Within r²SCAN, LuYPtAg (F-43m) is found to have a density of 10.97 g/cm³, an energy above competing phases of 35 meV/atom, a cohesive energy of 5.08 eV/atom and a states at Fermi level of 0.57 per eV per atom.